Computed values

We ran PBEsol on MoNi2Zn [P4/mmm] and found that its lowest zone-centre optic mode frequency (negative when imaginary) is 143.9 cm^-1.

We ran rVV10 on C2H6Cl2STe [P21] and found that its lowest zone-centre optic mode frequency (negative when imaginary) is 39.64 cm^-1.

When Rb2CsKAg4Te4 [C2/m] is calculated with PBEsol, the lowest zone-centre optic mode frequency (negative when imaginary) is 31.54 cm^-1.

When CoPt3 [I4/mmm] is calculated with HSE06, the lowest zone-centre optic mode frequency (negative when imaginary) is -59.72 cm^-1.

When InGa2Se3 [C2/m] is calculated with PET-OMAD-S+D3(BJ) (machine-learned potential), the lowest zone-centre optic mode frequency (negative when imaginary) is 45.26 cm^-1.

We ran r²SCAN on La6UO12 [R-3] and found that its lowest zone-centre optic mode frequency (negative when imaginary) is 89.99 cm^-1, its average high-frequency dielectric constant is 4.287, its n_avg (long-wavelength limit, mean over directions) is 2.071 and its signed birefringence (nε − nω) is -0.059.

When Na2CdSTe [P3m1] (+2.25% shear strain between [1-100] and [0001]) is calculated with PBEsol, the lowest zone-centre optic mode frequency (negative when imaginary) is 74.30 cm^-1.

When GaSiO3 [P-31m] is calculated with r²SCAN, the lowest zone-centre optic mode frequency (negative when imaginary) is 190.2 cm^-1, the lattice thermal conductivity at room temperature, averaged over x, y and z is 44.34 W/(m·K), the κL perpendicular to c at room temperature is 50.86 W/(m·K), the lattice thermal conductivity parallel to c (300 K) is 31.32 W/(m·K) and the κl,avg (300 K, no isotope scattering) is 44.97 W/(m·K).

When GaAl2B2N5 [R3m] (-0.75% biaxial strain in the (0001) plane) is calculated with PBEsol, the lowest zone-centre optic mode frequency (negative when imaginary) is 112.7 cm^-1.

When InB3N4 [Pm] is calculated with PBEsol, the lowest zone-centre optic mode frequency (negative when imaginary) is 136.9 cm^-1.

When C4O6 [P21/c] (at 4 GPa) is calculated with HSE06+D3(BJ), the lowest zone-centre optic mode frequency (negative when imaginary) is -93.03 cm^-1.

We ran r2SCAN+D3(BJ)-ATM on Cs2PdH4 [P42/mnm] and found that its lowest zone-centre optic mode frequency (negative when imaginary) is 34.06 cm^-1, its average high-frequency dielectric constant is 2.830, its n_avg (long-wavelength limit, mean over directions) is 1.682 and its signed birefringence (nε − nω) is 0.016.